DFT results

Task: estimate the HSE06 hybrid DFT result for Li2PaIrO6 [R-3].
Answer: largest unsigned sphere-projected magnetic moment among iridium sites 0.89 μB and largest unsigned sphere-projected magnetic moment among oxygen sites 0.18 μB